Calculated properties

With DFT (r2SCAN), we obtain for Ta4VGe3 [I4/mcm] a 5d orbital population per Ta atom (occupied states) of 4.1, a tantalum 5d band centre (filled states only, Fermi level at zero) of -2.59 eV, a 3d orbital population per V atom (occupied states) of 3.9, a vanadium 3d band centre (filled states only, Fermi level at zero) of -1.77 eV, a 4s orbital population per Ge atom (occupied states) of 1.2 and a germanium 4s band centre (filled states only, Fermi level at zero) of -9.93 eV.
With DFT (r2SCAN), we obtain for TaRuNiPt [Pmmm] a DOS near E<sub>F</sub> (about ±0.2 eV) of 0.758 states/eV per atom and a Fermi velocity averaged over the Fermi surface of 2.831 10⁵ m/s.
With hybrid DFT (HSE06), we obtain for intermetallic Ra<sub>2</sub>Sn [Fm-3m] a computed min. direct gap of 0.52 eV, a computed band gap with SOC of 0.18 eV and a computed minimum direct band gap with spin-orbit coupling of 0.46 eV.
Calculations on InGa4N2As3 [R3m] with vdW-DF3-opt2 yield a computed bandgap of 0.0 eV.
With DFT (r2SCAN), we obtain for Hf<sub>2</sub>Ti<sub>4</sub>Al<sub>3</sub>C<sub>3</sub> (hafnium titanium aluminum carbide) [C2/c] a Hf 5d PDOS at E<sub>F</sub> (states/eV/Hf atom) of 0.51, a Ti 3d PDOS at E<sub>F</sub> (states/eV/Ti atom) of 0.57, an Al 3p PDOS at E<sub>F</sub> (states/eV/Al atom) of 0.11 and a C 2p PDOS at E<sub>F</sub> (states/eV/C atom) of 0.042.
With r2SCAN+rVV10, we obtain for RbLaPuBr<sub>6</sub> (rubidium lanthanum plutonium bromide) [P-31c] a net spin moment of 0.7 μB/atom.
Calculations on TiSn2O6 [P42/mnm] (at 600 K) with DFT (r2SCAN) yield a third- to second-order force ratio F<sub>3</sub>/F<sub>2</sub> in percent at classical thermal displacements of 20, a percent 4-phonon contribution to τ⁻¹ of heat-carrying phonons of 8 and a Wigner coherence term as a percentage of total κ<sub>L</sub> of 9.
With DFT (r2SCAN), we obtain for Y3Sc [P63/mmc] a ⟨q<sub>Bader</sub>⟩(Y) of 0.33 e and a ⟨q<sub>Bader</sub>⟩(Sc) of -0.81 e.
With DFT (r2SCAN), we obtain for Mg14ZnIn [P4/mmm] a ⟨ε<sub>2</sub>^inter⟩ (800–2500 nm) of 62.
With DFT (r2SCAN), we obtain for intermetallic Cu<sub>2</sub>Sn<sub>3</sub> [R-3c] a Re ε<sub>r</sub> at 633 nm wavelength of -33 and an imaginary dielectric function ε<sub>2</sub>(633 nm) of 24.
With DFT (r2SCAN), we obtain for TiNiB (titanium nickel boride) [P-3m1] (keeping the TiAuB lattice) a DOS near E<sub>F</sub> (about ±0.2 eV) of 0.669 states/eV per atom.
Calculations on AgPdO<sub>5</sub>P [P-1] (T = 300 K) with DFT (r2SCAN) yield a lattice thermal conductivity (k<sub>L</sub>) of 2.0 W/m·K, a lattice thermal conductivity without isotope scattering of 2.0 W/m·K, a κ<sub>lat</sub> (grain size 100 nm) of 1.8 W/m·K, a thermal diffusivity of the lattice of 0.79 mm²/s, a constant-volume heat capacity of 2.51 MJ/(m³ K) and a heat-capacity-weighted anharmonic linewidth (% of frequency) of 3.8.
Calculations on delta′-dititanium nitride [I4<sub>1</sub>/amd] with DFT (LDA) (remark: without LO-TO splitting) yield an ω<sub>max</sub>(Γ) of 672 1/cm.
Calculations on intermetallic W<sub>3</sub>Rh<sub>5</sub> [Cmmm] with DFT (r2SCAN) yield an average volume per atom of 14 Å³ per atom.
Calculations on Na<sub>2</sub>TiCl<sub>4</sub> (sodium titanium chloride) [Pbam] (T = 300 K) with r2SCAN+U yield a phonon frequency at which cumulative κ<sub>lat</sub> reaches 50% of the total of 53 1/cm and a phonon frequency at which cumulative κ<sub>lat</sub> reaches 90% of the total of 170 1/cm.
Calculations on intermetallic La<sub>2</sub>Ru<sub>2</sub>Ga [Cmce] with DFT (r2SCAN) yield a NN Ru–Ga separation of 2.53 Å and a NN La–Ru separation of 2.78 Å.